Computed values

| crystal | space group | system | method | remark | result |
|---|---|---|---|---|---|
| ZnO | - | vacancy–Na complex (VZn–NaZn) | PBE0 | - | metastable (-/2-) level relative to the valence band maximum 1.58 eV |
| HfZrO$_{4}$ | Pc, No. 7 | W–Si complex (WHf–SiHf), alloy with ordered site occupancy | r2SCAN | some electrons of Si_Hf–W_Hf(-3) may be the host's own | metastable (2-/3-) level relative to the valence band maximum 4.16 eV; metastable (3-/4-) level relative to the valence band maximum 4.60 eV |
| InP | - | vacancy–N complex (VIn–NP) | HSE06 | N_P–v_In(0) can rearrange into a lower defect; the host may rearrange around N_P–v_In(0); N_P–v_In can rearrange into a lower defect | metastable acceptor ionization energy (0/-) 0.56 eV; metastable (0/-) level's depth below the conduction band minimum 0.80 eV |
| monoclinic HfO2 | P21/c | In on Hf's site next to La on Hf's site | r2SCAN | - | metastable (-/2-) level relative to the valence band maximum 0.68 eV |
| alpha-Al$_{2}$O$_{3}$ | - | H–Zn complex (H$_{i}$–Zn$_{Al}$) | HSE06 | - | metastable acceptor ionization energy (0/-) 6.81 eV; metastable (0/-) level's depth below the conduction band minimum 1.30 eV; metastable (-/2-) level relative to the valence band maximum 5.26 eV; metastable (-/2-) level's depth below the conduction band minimum 2.85 eV |
| GaN | - | Be–As complex (BeGa–AsN) | r2SCAN | As_N–Be_Ga can rearrange into a lower defect | metastable (3+/2+) level relative to the valence band maximum -0.54 eV |
| beta-Si3N4 | P63/m | Ge on Si's site next to Ti on Si's site | r2SCAN | Ge_Si–Ti_Si(-3) has rearranged away from the named sites; some electrons of Ge_Si–Ti_Si(-3) may be the host's own | metastable (2-/3-) level relative to the valence band maximum 4.08 eV |
| rutile SnO2 | P42/mnm | Ga on Sn's site next to N on O's site | HSE06 | - | metastable (2+/+) level relative to the valence band maximum 1.78 eV; metastable (2+/+) level's depth below the conduction band minimum 1.07 eV; metastable (+/0) level relative to the valence band maximum 1.97 eV; metastable donor ionization energy (+/0) 0.87 eV; metastable acceptor ionization energy (0/-) 1.16 eV; metastable (0/-) level's depth below the conduction band minimum 1.68 eV |
| 4H-SiC | - | F–Ga complex (F$_{i}$–Ga$_{Si}$) | r2SCAN | - | metastable acceptor ionization energy (0/-) 1.30 eV; metastable (-/2-) level relative to the valence band maximum 0.56 eV |
| β-Ga$_{2}$O$_{3}$ | C2/m, No. 12 | Ge–C complex (GeGa–CO) | HSE06 | the host may rearrange around C_O–Ge_Ga(+7); C_O–Ge_Ga(+7) may not be converged | metastable (7+/6+) level relative to the valence band maximum 1.26 eV; metastable (7+/6+) level's depth below the conduction band minimum 2.92 eV |
| tetragonal HfSiO$_{4}$ | I4$_{1}$/amd, No. 141 | N–Al complex (NO–AlSi) | HSE06 | - | metastable (+/0) level relative to the valence band maximum 1.68 eV; metastable donor ionization energy (+/0) 5.57 eV; metastable acceptor ionization energy (0/-) 2.11 eV; metastable (0/-) level's depth below the conduction band minimum 5.13 eV |
| anatase TiO2 | I41/amd | Mg on Ti's site next to Y on Ti's site | HSE06 | - | metastable (-/2-) level relative to the valence band maximum 1.80 eV; metastable (-/2-) level's depth below the conduction band minimum 1.85 eV; metastable (2-/3-) level relative to the valence band maximum 1.11 eV; metastable (2-/3-) level's depth below the conduction band minimum 2.54 eV |
| GaAs | - | H–As complex (H$_{i}$–As$_{Ga}$) | r2SCAN | - | metastable (+/0) level relative to the valence band maximum 0.81 eV; metastable acceptor ionization energy (0/-) 0.87 eV |
| sinoite (Si$_{2}$N$_{2}$O) | - | H–H complex (H$_{i}$–H$_{i}$) | HSE06 | - | metastable (2+/+) level relative to the valence band maximum 3.55 eV; metastable (2+/+) level's depth below the conduction band minimum 3.05 eV |
| m-ZrO$_{2}$ | - | Sc–Al complex (ScZr–AlZr) | HSE06 | the host may rearrange around Al_Zr–Sc_Zr(0) | metastable acceptor ionization energy (0/-) 1.48 eV; metastable (0/-) level's depth below the conduction band minimum 3.73 eV |
| zinc-blende ZnS | F-43m | Al on Zn's site next to Cl on S's site | r2SCAN | Al_Zn–Cl_S(+2) is lower with its parts further apart | metastable (2+/+) level relative to the valence band maximum 2.28 eV |